Within r2SCAN, Ca2CuBe2P3 (#194) is found to have an absorption of a small sphere in water (400 to 700 nm) of 5.9 μm²/μm³ and an absorption of a small sphere in water (700 to 1350 nm) of 0.16 μm²/μm³.

PdAuO2 (#12) was studied in r2SCAN, where its absorption of a small sphere in water (400 to 700 nm) equals 15 μm²/μm³ and its absorption of a small sphere in water (700 to 1350 nm) equals 5.6 μm²/μm³.

Within r2SCAN, TaNbNi2B2 (#38) is found to have an absorption of a small sphere in water (400 to 700 nm) of 11 μm²/μm³ and an absorption of a small sphere in water (700 to 1350 nm) of 3.7 μm²/μm³.

BaRh3Si2 (#191) was studied in r2SCAN, where its absorption of a small sphere in water (400 to 700 nm) equals 22 μm²/μm³ and its absorption of a small sphere in water (700 to 1350 nm) equals 5.6 μm²/μm³.

LaCu6 (P21/c) was studied in r2SCAN, where its absorption of a small sphere in water (400 to 700 nm) equals 19 μm²/μm³ and its absorption of a small sphere in water (700 to 1350 nm) equals 4.4 μm²/μm³.

Within r2SCAN, Ir2CuAl8 (#71) is found to have an absorption of a small sphere in water (400 to 700 nm) of 11 μm²/μm³ and an absorption of a small sphere in water (700 to 1350 nm) of 4.4 μm²/μm³.

Within r2SCAN, CaAgGe2 (#62) is found to have an absorption of a small sphere in water (400 to 700 nm) of 12 μm²/μm³ and an absorption of a small sphere in water (700 to 1350 nm) of 7.0 μm²/μm³.

Within r2SCAN, Sc4C2TeS (P-6m2) is found to have an absorption of a small sphere in water (400 to 700 nm) of 12 μm²/μm³ and an absorption of a small sphere in water (700 to 1350 nm) of 7.5 μm²/μm³.

Within r2SCAN, YRhP (#187) is found to have an absorption of a small sphere in water (400 to 700 nm) of 31 μm²/μm³ and an absorption of a small sphere in water (700 to 1350 nm) of 4.4 μm²/μm³.

Ni5Ru (#65) was studied in r2SCAN, where its absorption of a small sphere in water (400 to 700 nm) equals 11 μm²/μm³ and its absorption of a small sphere in water (700 to 1350 nm) equals 2.8 μm²/μm³.

Within r2SCAN, LaPdSn3 (I4mm) is found to have an absorption of a small sphere in water (400 to 700 nm) of 13 μm²/μm³ and an absorption of a small sphere in water (700 to 1350 nm) of 4.0 μm²/μm³.

Fe3B (#63) was studied in r2SCAN, where its absorption of a small sphere in water (400 to 700 nm) equals 14 μm²/μm³ and its absorption of a small sphere in water (700 to 1350 nm) equals 5.3 μm²/μm³.